Calculated properties

CoH10P4O16 [P-1] / r²SCAN+U+rVV10 / K0 36 GPa
KBO2 [R-3c] / DFT (PBEsol) / E_form -2.33 eV per atom; vs expt.: formation enthalpy -981.6 kJ/mol (298.15 K)